Calculated properties

InGeTe3 (space group R-3)
functional: PBEsol
electronic permittivity: 16.29
lowest optical vibration at Γ: 27 cm⁻¹
highest vibration at Γ, with the longitudinal shift: 274 cm⁻¹
static birefringence: 1.495
lowest polar vibration: 55 cm⁻¹

V3Mn5 (space group Cmmm)
functional: r2SCAN + spin-orbit coupling
spin magnetisation: 0.52 T